First-principles data

Hf<sub>14</sub>Sn [R-3]
functional: r2SCAN meta-GGA
density: 12.99 g/cm³
energy above competing phases: 50 meV/atom
cohesive energy: 6.18 eV/atom
states at Fermi level: 1.02 per eV per atom

ScSn<sub>2</sub> [I4<sub>1</sub>/amd]
functional: r2SCAN meta-GGA
density: 6.64 g/cm³
cohesive energy: 3.99 eV/atom
states at Fermi level: 0.475 per eV per atom

ordered V<sub>3</sub>Sn<sub>0.5</sub>Ge<sub>0.5</sub> [Pm-3], biaxially strained by -3% in the (001) plane
functional: DFT (PBE)
density: 7.401 g/cm³
mean distance to the nearest neighbour: 2.392 Å
shortest distance from V to its first shell of neighbours: 2.174 Å
longest distance from V to its first shell of neighbours: 3.045 Å
strain normal to the (001) plane: 2.798 %

CaYS<sub>2</sub> [R-3m]
functional: r2SCAN meta-GGA
density: 3.67 g/cm³
energy above competing phases: 18 meV/atom
cohesive energy: 5.37 eV/atom
states at Fermi level: 0.33 per eV per atom

YVO<sub>3</sub> [Pnma]
functional: r²SCAN+U
density: 5.53 g/cm³
energy above competing phases: -49 meV/atom

cubic Laves phase ytterbium dialuminide
functional: r2SCAN meta-GGA
density: 6.29 g/cm³
cohesive energy: 3.56 eV/atom
states at Fermi level: 0.817 per eV per atom
expt.: density 6.168 g/cm³ (X-ray density)

NiTeO4 [P21/c]
functional: r2SCAN meta-GGA
density: 6.33 g/cm³
energy above competing phases: -55 meV/atom
cohesive energy: 4.17 eV/atom

LiCoBe4 [F-43m]
functional: r2SCAN meta-GGA
density: 3.15 g/cm³
energy above competing phases: 152 meV/atom
cohesive energy: 3.58 eV/atom
states at Fermi level: 0.45 per eV per atom

BaCdSbP [P4/nmm]
functional: DFT (PBEsol)
density: 6.13 g/cm³
states at Fermi level: 0.10 per eV per atom

LaBe<sub>2</sub>H<sub>7</sub> [Cm]
functional: DFT (PBEsol)
density: 3.26 g/cm³

Rb2NaLaAs2 [Ibam]
functional: r2SCAN meta-GGA
density: 3.67 g/cm³
energy above competing phases: 30 meV/atom
cohesive energy: 2.93 eV/atom

Ti<sub>2</sub>Nb<sub>3</sub>Ge<sub>3</sub> [P3]
functional: DFT-LDA
density: 7.73 g/cm³
states at Fermi level: 0.79 per eV per atom

AgMo<sub>3</sub>Te<sub>3</sub> [P6<sub>3</sub>/m]
functional: r2SCAN meta-GGA
density: 7.05 g/cm³
energy above competing phases: 62 meV/atom
cohesive energy: 3.98 eV/atom
states at Fermi level: 0.11 per eV per atom

ZrSeS<sub>2</sub> [Pm]
functional: r²SCAN+rVV10
density: 4.46 g/cm³
energy above competing phases: 3 meV/atom
cohesive energy: 5.09 eV/atom

TeSe [P1]
functional: r²SCAN+rVV10
density: 5.66 g/cm³
energy above competing phases: 2 meV/atom
cohesive energy: 2.60 eV/atom

ZrCrAl [Cmcm]
functional: r2SCAN meta-GGA
density: 5.37 g/cm³
energy above competing phases: 58 meV/atom
cohesive energy: 4.56 eV/atom
states at Fermi level: 0.75 per eV per atom